DFT results

## monoclinic Al1 Li4 O6 Ru1 (#5)
r2SCAN results
mean Bader basin volume (Li): 2.9 Å³
mean Bader basin volume (Al): 3.1 Å³
mean Bader basin volume (Ru): 9.6 Å³
mean Bader basin volume (O): 13.0 Å³

## triclinic C9H12Cl2N4 (#2)
r²SCAN+rVV10 results
mean Bader basin volume (C): 8.8 Å³
mean Bader basin volume (H): 5.4 Å³
mean Bader basin volume (N): 14.6 Å³
mean Bader basin volume (Cl): 30.8 Å³

## hexagonal As1 Pt1 Y1 (#194)
r2SCAN results
mean Bader basin volume (Y): 14.8 Å³
mean Bader basin volume (Pt): 24.3 Å³
mean Bader basin volume (As): 21.5 Å³

## Ti2AgN (R-3m)
r2SCAN results
mean Bader basin volume (Ti): 10.3 Å³
mean Bader basin volume (Ag): 22.3 Å³
mean Bader basin volume (N): 11.4 Å³

## RaSr2Sb2 (P-3m1)
r²SCAN+rVV10 results
mean Bader basin volume (Ra): 36.8 Å³
mean Bader basin volume (Sr): 24.2 Å³
mean Bader basin volume (Sb): 66.9 Å³

## orthorhombic Ca1 Sn2 Te4 (#63)
r²SCAN+rVV10 results
mean Bader basin volume (Ca): 15.2 Å³
mean Bader basin volume (Sn): 24.5 Å³
mean Bader basin volume (Te): 40.1 Å³

## orthorhombic Pd1 Sr1 Tl2 (#63)
r2SCAN results
mean Bader basin volume (Sr): 20.3 Å³
mean Bader basin volume (Pd): 23.6 Å³
mean Bader basin volume (Tl): 29.8 Å³

## orthorhombic B1 C1 Co2 Sc1 (#63)
r2SCAN results
mean Bader basin volume (Sc): 9.2 Å³
mean Bader basin volume (Co): 10.7 Å³
mean Bader basin volume (B): 9.7 Å³
mean Bader basin volume (C): 11.1 Å³